{"formula": "C₆H₈Cu₂Mo₃N₆O₁₀", "sg": "P1̄", "xc": "r2SCAN+rVV10", "elastic stiffness constant C45 [GPa]": 0.8, "elastic stiffness constant C46 [GPa]": -6.6, "elastic stiffness constant C56 [GPa]": 2.3}
{"formula": "AgS₄SbSn", "sg": "Imma", "case": "hole-type charge carriers", "xc": "r2SCAN+SOC", "remark": "The undoped crystal's own electrons and holes change the coefficient by 10 μV/K or more up to 10²⁰ per cm³ at 300 K, up to 10²⁰ at 600 K and up to 10²¹ at 900 K, and the second set's often at heavier doping and lower temperature too. Those values, of which some even have their sign reversed, hang on the gap, and on giving electrons and holes the same relaxation time. r2SCAN usually makes a gap too narrow. HSE06 gives these bands a gap of 0.43 eV", "Seebeck coefficient at 600 K and a carrier concentration of 1e+18 cm⁻³ [uV/K]": -59, "Seebeck coefficient at 600 K and a carrier concentration of 1e+19 cm⁻³ [uV/K]": -44, "Seebeck coefficient at 600 K and a carrier concentration of 1e+20 cm⁻³ [uV/K]": 110, "Seebeck coefficient at 600 K and a carrier concentration of 1e+21 cm⁻³ [uV/K]": 146}
{"formula": "intermetallic Cr₃Os₂Ag₂", "sg": "I4/mmm", "case": "(001) slab", "xc": "r2SCAN", "surface formation energy [J/m^2]": 0.90}
{"formula": "cesium magnesium selenide (Cs₂MgSe₂)", "sg": "Ibam", "xc": "r2SCAN+rVV10", "net magnetic moment μ [Bohr magnetons per atom]": 0.00}
{"formula": "intermetallic Sc₂RuBi", "sg": "P4/mmm", "case": "(110) slab, 4.6 Å thick", "xc": "LDA", "DOS within ~0.2 eV of E_F [states/eV per atom]": 0.820}
{"formula": "magnesium rhodium tin germanide (Mg₂Rh₄SnGe)", "sg": "P4/mmm", "xc": "r2SCAN", "optical dielectric constant (real part, 633 nm)": 3.0, "optical dielectric constant (imaginary part, 633 nm)": 16}
{"formula": "Pa2PI2", "sg": "P-3m1", "xc": "r2SCAN+rVV10", "optical dielectric constant (real part, 633 nm)": 4.2, "optical dielectric constant (imaginary part, 633 nm)": 6.0}
{"formula": "Ni₂Si/AlP(110) interface", "xc": "r2SCAN with HSE06 band edges", "remark": "this method failed a lab check: a barrier's change between two contacts on one III–V crystal; this method failed a lab check: a barrier's change between two nitrides or other such compounds on Si or Ge", "n-type SBH [eV]": 0.56, "p-type SBH [eV]": 1.69}
{"formula": "a-La₃₇.₁Hf₃.₂O₅₄.₉N₄.₈", "xc": "r2SCAN+rVV10", "remark": "a learned potential made the glass; this method failed its lab check; its conductivities tend to be low", "k_AF (T = 300 K) [W/(m·K)]": 0.724, "thermal diffusivity (300 K) [mm²/s]": 0.352}
{"formula": "strontium tin oxide (Sr₃SnO₄)", "sg": "P2₁/m", "xc": "r2SCAN", "formation energy [eV per atom]": -2.58}
{"formula": "magnesium titanium oxide (MgTi₈O₁₆)", "sg": "P1", "xc": "r2SCAN+U", "m_e* at 20° from a [m_e]": 4.3, "effective mass of electrons at an angle of 14° to [11̄1̄] [m_e]": 7.3, "electron effective mass at 24° from the normal to the ac plane [m_e]": 9.0}
{"formula": "calcium cobalt silicide (CaCoSi₂)", "sg": "R3̄m", "xc": "r2SCAN+SOC", "magnetic anisotropy energy (MAE) [meV per magnetic atom]": -0.16, "spin-only magnetisation [T]": 0.15}
{"formula": "VFeGaC", "sg": "P-3m1", "xc": "r2SCAN", "net magnetic moment μ [Bohr magnetons per atom]": 0.00}
{"formula": "C₅H₆Br₂N₂", "sg": "Cmce", "xc": "r2SCAN+rVV10", "elastic stiffness constant C44 [GPa]": 10.7, "elastic stiffness constant C55 [GPa]": 1.3, "elastic stiffness constant C66 [GPa]": 0.5}
{"formula": "titanium hafnium molybdenum carbide (Ti₂HfMoC₄)", "sg": "P2/m", "xc": "PET-MAD-S 1.6 (machine-learned potential)", "lowest zone-center optical phonon frequency (negative if imaginary) [cm⁻¹]": 63.36}
{"formula": "Sr3Lu4O9", "sg": "R3", "xc": "r2SCAN", "directional harmonic mean hole mass ⟨1/m_h*⟩⁻¹ [m_e]": 1.309, "maximum zone-centre vibrational frequency of the computational cell [cm⁻¹]": 674.2}